Calculated properties

We ran r2SCAN+rVV10 on monoclinic CsI4 (space group P2_1/c) and found that its net magnetization is 0.00 μB/atom.

We ran HSE06+D3 on hexagonal ordered Sn0.5Si0.5 (space group P6_3mc) and found that its volume is 26.1 Å³/atom.

We ran r2SCAN meta-GGA on orthorhombic CaLa3Bi2 (space group Immm) and found that its net magnetization is 0.19 μB/atom.

When orthorhombic NaSbSCl2 (space group Cmcm) is calculated with r2SCAN meta-GGA, the volumetric mass density is 2.61 g/cm3, the energy relative to competing phases is 86 meV atom⁻¹ and the cohesive energy is 2.97 eV/atom.

We ran r2SCAN meta-GGA on SrIrZn2 (space group R-3m) and found that its volumetric mass density is 8.71 g/cm3, its cohesive energy is 3.29 eV/atom and its electronic density of states at the Fermi level N(EF) is 0.40 per eV per atom.

We ran r2SCAN+rVV10 on La5Bi3 (space group P63/mcm) (remark: the magnetic order is undecided) and found that its largest site-resolved magnetic moment is 0.30 Bohr magnetons, its volume magnetization μ0M is 0.07 T, its abs(P(EF)) is 17 % and its E(lowest non-FM order) − E(FM) is 1 meV per magnetic atom.

When PdF2 (space group Pa-3) is calculated with r2SCAN meta-GGA, the largest site-resolved magnetic moment is 1.36 Bohr magnetons, the volume magnetization μ0M is 0.00 T and the E(lowest non-FM order) − E(FM) is -90 meV per magnetic atom.

We ran r2SCAN meta-GGA on LiBe3AlS5 (space group P1) and found that its energy relative to competing phases is 44 meV atom⁻¹.

When K3InAs2 (space group Ibam) is calculated with HSE06 hybrid DFT, the calculated Eg^dir is 1.30 eV.

We ran r2SCAN meta-GGA on orthorhombic Hf3Nb6Se (space group Cmcm) and found that its enthalpy of formation is -0.20 eV/atom.

When Tl2MnCl5 (space group P4/mmm) is calculated with r2SCAN+U, the calculated bandgap energy is 1.15 eV.

We ran r2SCAN+rVV10, averaged at 300 K on rhombohedral Co2Ge3Te3 (space group R-3) and found that its average hole effective mass is 0.16 m_0.